fcc La, (111) facet, La-terminated, with La beneath
functional: r2SCAN meta-GGA
tensile surface stress averaged over directions: 0.6 N/m